## Sb2Te3 (C2/m)
r2SCAN+rVV10 results
enthalpy of formation: -0.09 eV per atom
experiment: Sb2Te3 (R-3m): formation enthalpy = -56.49 kJ/mol, or -0.1171 eV/atom (273 K, metal solution calorimetry)

## P4_2/mnm GeO2(100)/C2/m Sc2Si2O7(110)
r2SCAN+rVV10 results
work of separation W_sep: 0.275 J/m²
d_min (film–substrate): 2.54 Å
interface dipole potential step ΔV: -0.270 eV